Simulation summary

We ran r2SCAN meta-GGA on the (213̄1) surface plane of Hg₆O₂₄PbSrTi₈ (space group R3̄) and found that its surface energy σ is 1.02 J m-2.
We ran MS-PBEl on the (010) surface plane of Mg₂SiZn (space group Amm2) (11.7 Å thick) (remark: doubtful: it includes the strain energy of another functional's geometry) and found that its surface energy σ is 0.93 J m-2.
We ran DFT-LDA on the (100) surface plane of GeMn₂SiY (space group I4mm) (7.7 Å thick) (remark: doubtful: it includes the strain energy of another functional's geometry) and found that its surface energy σ is 2.29 J m-2.
We ran r2SCAN meta-GGA on the (100) surface plane of AgPS₄Zn (space group Pna2₁) (outermost layer 2 S, subsurface Zn) and found that its surface energy σ is 0.24 J m-2.
We ran r2SCAN meta-GGA on the (110) surface plane of Heusler Co₂FeSi and found that its surface energy σ is 2.32 J m-2.
When the (01-12) surface of BaCa2MgSi2O8 (space group P-3) is calculated with r2SCAN meta-GGA, the surface energy σ is 1.14 J m-2.
We ran r2SCAN meta-GGA on the (201) surface of VSbO5 (space group P212121) and found that its surface energy σ is 0.88 J m-2.
We ran r2SCAN meta-GGA on the (010) surface plane of AlCuMg₂S₄ (space group Pmn2₁) and found that its surface energy σ is 0.61 J m-2.
We ran r2SCAN meta-GGA on the (110) surface plane of B2 AlSc and found that its surface energy σ is 1.31 J m-2.
When the (011̄8) surface plane of Hg₂In₂Te (space group R3̄m) is calculated with r2SCAN+rVV10, the surface energy σ is 0.49 J m-2.
When the (100) surface plane of HgP₂ (space group Pna2₁) (4.9 Å thick) is calculated with r2SCAN+D3(BJ)+SOC (remark: doubtful: it includes the strain energy of another functional's geometry), the surface energy σ is 0.54 J m-2.
When the (210) surface of Fe13Ir3 (space group P4/mmm) is calculated with r2SCAN meta-GGA, the surface energy σ is 2.66 J m-2.